Compound  Space group  Functional  Constant-volume heat capacity at 50 K [J/(mol K)]  Constant-volume heat capacity at 100 K [J/(mol K)]  Constant-volume heat capacity at 200 K [J/(mol K)]  Constant-volume heat capacity at 298 K [J/(mol K)]  Constant-volume heat capacity at 600 K [J/(mol K)]  Constant-volume heat capacity at 1000 K [J/(mol K)]
Zn3MnSe4  P-43m, #215  r2SCAN meta-GGA  67.2  133.6  178.4  189.6  196.8  198.4
EuCoOS  P63mc, #186  r2SCAN meta-GGA  23.6  50.0  77.6  88.0  96.4  98.4
K4ZnAs2  R-3m  r²SCAN+rVV10  90.3  140.0  163.8  169.4  172.9  174.3
C4H2O3  P212121, #19  r²SCAN+rVV10  31.5  51.3  76.5  101.7  154.8  186.3